Q: What does SevenNet-0 (machine-learned potential) give for LuO3Sc (space group No. 140)?
A: The cell volume is 263.2 Å³, the number of formula units Z is 4 and the volume per atom is 13.16 Å³.

Task: estimate the r2SCAN+rVV10 result for Cl6CsHg2Tl (space group No. 15).
Answer: cell volume (40 atoms) 1258 Å³